Computed values

| formula | space group | method | calculated energy band gap [eV] |
|---|---|---|---|
| Mn3CoIn4 | P4/mmm | SOGGA | 0.0 |